Computed values

## CuScSnSe3 (P2_1/m)
DFT (r2SCAN) results
⟨q_Bader⟩(Cu): 0.32 e
⟨q_Bader⟩(Sc): 1.78 e
⟨q_Bader⟩(Sn): 0.99 e
⟨q_Bader⟩(Se): -1.03 e

## Sc4GeBr6 (Pbam)
r2SCAN+rVV10 results
⟨q_Bader⟩(Sc): 1.65 e
⟨q_Bader⟩(Ge): -2.13 e
⟨q_Bader⟩(Br): -0.75 e

## PdGeO4 (C2/m)
r2SCAN+rVV10 results
⟨q_Bader⟩(Pd): 1.50 e
⟨q_Bader⟩(Ge): 2.45 e
⟨q_Bader⟩(O): -0.99 e

## AgMnCl4 (C2/c)
r2SCAN+U+rVV10 results
⟨q_Bader⟩(Ag): 0.65 e
⟨q_Bader⟩(Mn): 1.58 e
⟨q_Bader⟩(Cl): -0.56 e

## MgCu2Ga (P6_3/mmc)
DFT (r2SCAN) results
⟨q_Bader⟩(Mg): 1.60 e
⟨q_Bader⟩(Cu): -0.74 e
⟨q_Bader⟩(Ga): -0.11 e

## TiNb2Sn (Ama2)
DFT (r2SCAN) results
⟨q_Bader⟩(Ti): 1.01 e
⟨q_Bader⟩(Nb): 0.10 e
⟨q_Bader⟩(Sn): -1.22 e

## La4NiB14 (P4/mnc)
DFT (r2SCAN) results
⟨q_Bader⟩(La): 1.58 e
⟨q_Bader⟩(Ni): 0.01 e
⟨q_Bader⟩(B): -0.45 e

## AlSn4S6 (Cc)
r2SCAN+rVV10 results
⟨q_Bader⟩(Al): 2.34 e
⟨q_Bader⟩(Sn): 1.11 e
⟨q_Bader⟩(S): -1.13 e